DFT (r2SCAN) gives Sr₄Rh₂Ag (Cm) a cohesive energy of 3.18 eV/atom and a density of 4.94 g/cm³. DFT (r2SCAN) gives PbBiAlTiO₆(11-20) (R3m) (remark: may be polar) a surface energy of 2.5 J/m2. r2SCAN+rVV10 predicts that Cr2SiBi (P-1) (remark: the magnetic order is undecided) has a largest atomic moment of 3.12 μB, a magnetisation of 0.01 T, a size of the spin polarisation at Fermi level of 1 % and a lead of parallel spins over the best other order of -230 meV per magnetic atom. DFT (r2SCAN) gives tin niobate (SnNb₂O₆) (R3m) (remark: signs depend on the cell's orientation) a second-harmonic coefficient (d33) of 23.1 pm/V, a second-harmonic coefficient (d31) of 6.56 pm/V and a second-harmonic coefficient (d22) of -2.67 pm/V. DFT (r2SCAN) gives Fe₅IrPt₂ (I4/mmm) a shear modulus of 61.2 GPa, a Young's modulus of 167 GPa, a Poisson ratio of 0.37, a density of 13.3 g/cm³, a hydrostatic bulk modulus of 210 GPa and a universal anisotropy index of 2.3. G0W0 from r2SCAN, before the exciton predicts that lithium calcium orthosilicate (Li₂CaSiO₄) (I-42m) has a computed band gap by G0W0, before the exciton of 8.61 eV. r2SCAN+rVV10 gives NaIn₂PaTe₄ (P2/m) a computed band gap with spin-orbit coupling of 0.00 eV. r2SCAN+rVV10 predicts that the (100) surface of Mo3Sb5Te2 (I4/mmm) has a surface energy of 1.3 J/m2. DFT (r2SCAN) gives Rb₃Tl₃CdF₈ (R-3m) a volume of 22 Å³/atom. DFT (r2SCAN) predicts that Zr4CuGe (P4/mcc) has a formation energy of -0.4 eV/atom. HSE12s gives KCr2F7 (Cmmm) (on the lattice of KTi2F7) a computed band gap of 4.1 eV. ωB97X predicts that TiVO₃ (R3c) has a computed smallest direct gap of 5.967 eV and a largest spin moment on one atom of 2.407 μB. r2SCAN with spin–orbit coupling gives FeSbSe (P2₁/c) (remark: The undoped crystal's own electrons and holes change the coefficient by 10 μV/K or more up to 10¹⁹ per cm³ at 600 K and up to 10²⁰ at 900 K, and the second set's often at heavier doping and lower temperature too. Those values, of which some even have their sign reversed, hang on the gap, and on giving electrons and holes the same relaxation time. r2SCAN usually makes a gap too narrow) a undoped conductivity over relaxation time (600 K) of 0.018 ×10¹⁸ per Ω m s and a undoped conductivity over relaxation time (900 K) of 0.29 ×10¹⁸ per Ω m s. DFT (r2SCAN) predicts that HfZnGa (P-6m2) has a unscreened plasma energy of free electrons of 4.36 eV, a least unscreened plasma energy over polarisations of 3.43 eV, a lowest plasmon of 16.38 eV, a sunlight absorbed by an opaque piece of 48 %, a daylight through a 10 nm film of 25 % and a width of hyperbolic range of 0.00 eV. DFT (r2SCAN) predicts that Ca₂PaScP₄ (P2/m) has an energy above hull of 26 meV/atom, a cohesive energy of 5.02 eV/atom, a density of 4.36 g/cm³ and a formation energy with spin-orbit coupling of -1.519 eV/atom. HSE06 with spin–orbit coupling gives p-type conduction in vacancy-ordered double perovskite cesium hexabromotellurate(IV) a Seebeck coefficient at 600 K (doping 1e+18 per cm³) of 735 μV/K, a Seebeck coefficient at 600 K (doping 1e+19 per cm³) of 536 μV/K, a Seebeck coefficient at 600 K (doping 1e+20 per cm³) of 337 μV/K and a Seebeck coefficient at 600 K (doping 1e+21 per cm³) of 132 μV/K. r2SCAN with HSE06 band edges predicts that Al on Si's site in orthorhombic Ba2SiO4 (Pnma) (remark: further charges may be stable) has a zero phonon line (electron capture at charge 0) of 5.31 eV, a relaxation energy (electron capture at charge 0) of 0.90 eV, a mean phonon energy (electron capture at charge 0) of 45 meV, a lower bound on the Huang Rhys factor (electron capture at charge 0) of 19.9, a classical barrier to nonradiative capture (electron capture at charge 0) of 5.41 eV and an emission peak if radiative (electron capture at charge 0) of 4.41 eV. hybrid DFT (HSE06) predicts that C18H16Br2N4 (P21/c) has a computed least direct gap of 2.81 eV and a computed band gap with spin-orbit coupling of 2.53 eV. DFT (r2SCAN) predicts that TaMo₂S₆ (Cmcm) has a density of 5.38 g/cm³, an energy above competing phases of 6 meV/atom, a cohesive energy of 5.15 eV/atom and a states at Fermi level of 0.12 per eV per atom. DFT (r2SCAN) predicts that Se-doped MoSi₂(110)/Si(001) interface (Se on Si site) (0.56×10¹⁴ per cm²) (remark: the reference site may not be converged; an idealized interface; this method failed its lab check) has a segregation energy (from the interior of Si) of -2.29 eV and a segregation energy (from the interior of MoSi2) of -2.84 eV. DFT (r2SCAN) predicts that Fe₃Rh₄Ir₂ (C2/m) has a resistivity times mean free path along worst axis of 30.7 ×10⁻¹⁶ Ω m². DFT (r2SCAN) predicts that CaGa₂Al₂ (P4/nmm) has a states at the Fermi level of 0.21 per eV per atom. r2SCAN+rVV10 gives MnH2Te2 (C2/m) a states at the Fermi level of 0.22 per eV per atom. r2SCAN+rVV10 predicts that La₂Te(103) (I4/mmm) (terminated by a half-occupied layer of La, with Te beneath) has an outer atoms move out from slab middle (La) of -0.13 Å.